DFT results

1. yttrium indate (R3c): DFT (PBEsol) longitudinal wave velocity of the polycrystalline aggregate 6.032 km/s, transverse acoustic velocity v$_T$ in polycrystalline form 3.031 km/s, Debye characteristic temperature from elastic data 425.2 K
2. rubidium calcium zinc fluoride Rb$_2$CaZnF$_6$ (Fm$\bar{3}$m): PET-MAD-S 1.6 (machine-learned potential) longitudinal wave velocity of the polycrystalline aggregate 5.093 km/s, transverse acoustic velocity v$_T$ in polycrystalline form 2.763 km/s, Debye characteristic temperature from elastic data 367.6 K
3. TiRu$_7$ intermetallic (Fm$\bar{3}$m): PET-OMat-S (machine-learned potential) longitudinal wave velocity of the polycrystalline aggregate 6.186 km/s, transverse acoustic velocity v$_T$ in polycrystalline form 3.358 km/s, Debye characteristic temperature from elastic data 462.7 K
4. MgScPt intermetallic (Cmcm): DFT (PBEsol) longitudinal wave velocity of the polycrystalline aggregate 4.504 km/s, transverse acoustic velocity v$_T$ in polycrystalline form 2.300 km/s, Debye characteristic temperature from elastic data 291.3 K
5. RhAl2 (Fm-3m): MACE-MPA-0 (machine-learned potential) longitudinal wave velocity of the polycrystalline aggregate 5.720 km/s, transverse acoustic velocity v$_T$ in polycrystalline form 2.709 km/s, Debye characteristic temperature from elastic data 354.0 K